{"formula": "ordered Hf0.5Zr1.5CTe", "sg": "P3m1, no. 156", "xc": "r²SCAN", "energy above hull [meV/atom]": 32, "cohesive energy [eV/atom]": 6.42, "states at Fermi level [per eV per atom]": 0.20, "unenhanced Sommerfeld coefficient [mJ/(mol K²)]": 1.88, "density [g/cm³]": 8.40, "formation energy with spin-orbit coupling [eV/atom]": -1.020}
{"formula": "UOS", "sg": "P4/nmm, no. 129", "xc": "r²SCAN", "energy above hull [meV/atom]": 0.0, "cohesive energy [eV/atom]": 6.58, "states at Fermi level [per eV per atom]": 0.03, "unenhanced Sommerfeld coefficient [mJ/(mol K²)]": 0.24, "density [g/cm³]": 9.52, "formation energy with spin-orbit coupling [eV/atom]": -2.811, "measured": "density = 9.644 g/cm³ (tetragonal)"}
{"formula": "Ti3O", "sg": "P-31c", "xc": "r²SCAN", "heat capacity at constant pressure at 300 K [J/(mol K)]": 86.0, "specific heat at 300 K [J/(g K)]": 0.540, "electrons part of heat capacity [J/(mol K)]": 1.6}
{"formula": "Ir2Pt", "sg": "P-3m1, no. 164", "xc": "GGA-PBEsol", "lowest optical phonon at the zone centre (negative if imaginary) [cm⁻¹]": 77.72, "mean linear thermal expansion coefficient at 300 K [10⁻⁶/K]": 6.718, "thermal expansion coefficient across the c axis at 300 K [10⁻⁶/K]": 6.761, "thermal expansion coefficient along the c axis at 300 K [10⁻⁶/K]": 6.631, "mean Grüneisen parameter at 300 K": 2.475, "heat capacity at constant pressure at 300 K [J/(mol K)]": 75.48}
{"formula": "W2VB4", "sg": "Immm", "xc": "PBEsol+DMFT", "electronic heat capacity coefficient γ [mJ/(mol K²)]": 6.433}
{"formula": "SnNiBa", "sg": "C2/m, no. 12", "xc": "PBEsol+DMFT", "electronic heat capacity coefficient γ [mJ/(mol K²)]": 5.448}
{"formula": "B5N4As", "sg": "I-4, no. 82", "xc": "r²SCAN", "lowest optical phonon at the zone centre (negative if imaginary) [cm⁻¹]": 385.9, "mean linear thermal expansion coefficient at 300 K [10⁻⁶/K]": 3.009, "thermal expansion coefficient across the c axis at 300 K [10⁻⁶/K]": 3.097, "thermal expansion coefficient along the c axis at 300 K [10⁻⁶/K]": 2.834, "mean Grüneisen parameter at 300 K": 1.040, "heat capacity at constant pressure at 300 K [J/(mol K)]": 112.0}
{"formula": "Ir4Ce5", "sg": "Pnma, no. 62", "xc": "r²SCAN", "energy above hull [meV/atom]": 9, "cohesive energy [eV/atom]": 6.15, "states at Fermi level [per eV per atom]": 1.56, "unenhanced Sommerfeld coefficient [mJ/(mol K²)]": 33.12, "density [g/cm³]": 11.76, "formation energy with spin-orbit coupling [eV/atom]": -0.762}
{"formula": "Rh2PtAl", "sg": "P4/mmm", "xc": "PBEsol+DMFT", "electronic heat capacity coefficient γ [mJ/(mol K²)]": 7.280}
{"formula": "NiCo2Rh", "sg": "Pmm2, no. 25", "xc": "PBEsol+DMFT", "electronic heat capacity coefficient γ [mJ/(mol K²)]": 58.04}
{"formula": "Co3Ta", "sg": "I4/mmm, no. 139", "xc": "PBEsol+DMFT", "electronic heat capacity coefficient γ [mJ/(mol K²)]": 17.584}
{"formula": "Al2Ga3La3", "sg": "Cmcm, no. 63", "xc": "r²SCAN", "energy above hull [meV/atom]": 46, "cohesive energy [eV/atom]": 4.08, "states at Fermi level [per eV per atom]": 0.59, "unenhanced Sommerfeld coefficient [mJ/(mol K²)]": 11.04, "density [g/cm³]": 5.51}
{"formula": "GaCdTiMg", "sg": "Pmmm, no. 47", "xc": "PBEsol+DMFT", "electronic heat capacity coefficient γ [mJ/(mol K²)]": 5.980}
{"formula": "CoFeB", "sg": "Pnma, no. 62", "xc": "r²SCAN", "energy above hull [meV/atom]": 61, "cohesive energy [eV/atom]": 5.39, "states at Fermi level [per eV per atom]": 0.42, "unenhanced Sommerfeld coefficient [mJ/(mol K²)]": 3.00, "density [g/cm³]": 7.68}
{"formula": "RuIn2", "sg": "P4/mmm", "xc": "r²SCAN", "energy above hull [meV/atom]": 48, "cohesive energy [eV/atom]": 3.87, "states at Fermi level [per eV per atom]": 0.42, "unenhanced Sommerfeld coefficient [mJ/(mol K²)]": 2.94, "density [g/cm³]": 8.69}
{"formula": "BeF2", "sg": "I4_1/a, no. 88", "xc": "r2SCAN, harmonic, at constant volume", "harmonic heat capacity at 298 K by r2SCAN [J/(mol K)]": 49.5, "measured": "BeF2 (phase not stated): heat capacity = 51.8 J/(mol K) (298 K)"}
{"formula": "Al5Ir2Sr", "sg": "Immm, no. 71", "xc": "r²SCAN", "energy above hull [meV/atom]": 31, "cohesive energy [eV/atom]": 4.99, "states at Fermi level [per eV per atom]": 0.41, "unenhanced Sommerfeld coefficient [mJ/(mol K²)]": 7.76, "density [g/cm³]": 6.63, "formation energy with spin-orbit coupling [eV/atom]": -0.736}
{"formula": "InScLa2O", "sg": "P4/mmm, no. 123", "xc": "r²SCAN", "energy above hull [meV/atom]": 63, "cohesive energy [eV/atom]": 4.96, "states at Fermi level [per eV per atom]": 0.78, "unenhanced Sommerfeld coefficient [mJ/(mol K²)]": 9.15, "density [g/cm³]": 6.33}
{"formula": "AlMnAg2S4", "sg": "I-4, no. 82", "xc": "r²SCAN", "energy above hull [meV/atom]": 47, "cohesive energy [eV/atom]": 3.77, "states at Fermi level [per eV per atom]": 0.44, "unenhanced Sommerfeld coefficient [mJ/(mol K²)]": 8.40, "density [g/cm³]": 4.11}
{"formula": "Ru4CeB4", "sg": "I4_1/acd, no. 142", "xc": "r²SCAN", "energy above hull [meV/atom]": 0.0, "cohesive energy [eV/atom]": 6.55, "states at Fermi level [per eV per atom]": 0.13, "unenhanced Sommerfeld coefficient [mJ/(mol K²)]": 2.79, "density [g/cm³]": 9.27}
{"formula": "Al3Ni2Co3Ti2", "sg": "P4mm, no. 99", "case": "uniaxial strain ε = +4.5% along [100]", "xc": "PBEsol+DMFT", "electronic heat capacity coefficient γ [mJ/(mol K²)]": 24.61}
{"formula": "YbMg2Sb2", "sg": "P-3m1", "xc": "r2SCAN+rVV10", "cohesive energy [eV/atom]": 3.14, "states at Fermi level [per eV per atom]": 0.17, "unenhanced Sommerfeld coefficient [mJ/(mol K²)]": 2.00, "density [g/cm³]": 5.62, "formation energy with spin-orbit coupling [eV/atom]": -0.831}
{"formula": "Ni4PdMo", "sg": "F-43m, no. 216", "xc": "PBEsol+DMFT", "electronic heat capacity coefficient γ [mJ/(mol K²)]": 15.072}
{"formula": "BaRuIrGe2", "sg": "I-4m2", "xc": "PBEsol+DMFT", "electronic heat capacity coefficient γ [mJ/(mol K²)]": 4.735}